Computed values

Calculations on triclinic K4Pd(PO4)2 [P-1, no. 2] with BSE on r²SCAN yield a X-ray linear dichroism (XLD) at the oxygen K edge of 4.28 Mb and a BSE core-exciton binding energy of the first O K-edge peak of 3.5 eV.